Computed values

Q: What does HSE06 give for a Cd$_8$Te$_7$Se(100) slab (space group #216) (outermost layer half a plane of Cd, subsurface 4 Te, from the bulk band edges)?
A: The surface electron affinity is 4.13 eV.

Q: What does HSE06 give for a CaLaPS(10$\bar{1}$7) slab (space group #160) (outermost layer half a plane of Ca, subsurface P, from the bulk band edges)?
A: The surface electron affinity is 2.69 eV.

Q: What does PBEsol give for a (100)-cut slab of Cd$_3$Zn$_2$S$_5$ (approximately 8 Å thick, {110} in cubic notation)?
A: The electron affinity is 4.11 eV.

Q: What does HSE06 give for a Rb$_4$Zr$_6$CCl$_{18}$(110) slab (space group #12) (outermost layer Rb, subsurface Cl and Cl, from the bulk band edges)?
A: The surface electron affinity is 2.92 eV.

Task: estimate the HSE06 result for the (10-10) surface of Er3CuSnS7 (space group P63) (ending in S over S and Er, from the bulk band edges) (remark: 4f levels left out).
Answer: surface electron affinity 3.72 eV

Task: estimate the r²SCAN result for a Ca$_2$BN$_2$H(100) slab (space group #62) (outermost layer Ca, subsurface H, from the bulk band edges).
Answer: surface electron affinity 0.16 eV

Task: estimate the r²SCAN result for a Cu$_2$ScO$_4$(11$\bar{1}$) slab (space group #15) (outermost layer O, subsurface O and 3 Cu, from the bulk band edges).
Answer: surface electron affinity 6.47 eV

Q: What does r²SCAN give for the (110) surface of CdZnO2 (space group Pna21) (ending in O over Zn, from the bulk band edges)?
A: The surface electron affinity is 5.54 eV.

Q: What does HISS+SOC give for a HfSnGe$_2$O$_8$(010) slab (space group #65) (slab thickness = 9.9 Å)?
A: The surface electron affinity is 4.73 eV.

Q: What does HSE06 give for a rhombohedral FeF$_3$(01$\bar{1}$2) slab (outermost layer half a plane of F, subsurface F and Fe, from the bulk band edges)?
A: The surface electron affinity is 6.34 eV.

Task: estimate the r²SCAN result for a stannite CuZn$_2$GaS$_4$(110) slab (outermost layer Zn$_2$S$_2$, subsurface CuGaS$_2$, from the bulk band edges).
Answer: surface electron affinity 3.90 eV

Task: estimate the r²SCAN result for the (010) surface of Bi4MnS7 (space group C2/m) (ending in Bi4MnS7 over Bi4MnS7, from the bulk band edges).
Answer: surface electron affinity 4.08 eV

Task: estimate the r2SCAN+U result for a VO$_2$(110) slab (space group #87) (outermost layer O, subsurface V, from the bulk band edges).
Answer: surface electron affinity 5.44 eV

Q: What does r²SCAN give for a BaLa$_2$MnS$_5$(101) slab (space group #140) (outermost layer La, subsurface S, from the bulk band edges)?
A: The surface electron affinity is 2.50 eV.

Task: estimate the r²SCAN result for a Ca$_3$Ga$_2$N$_4$(110) slab (space group #15) (outermost layer Ca, subsurface N, from the bulk band edges).
Answer: surface electron affinity 0.33 eV

Task: estimate the LDA result for a NaLiZnTe$_2$(11$\bar{2}$0) slab (space group #156) (slab thickness = 6.6 Å).
Answer: surface electron affinity 3.55 eV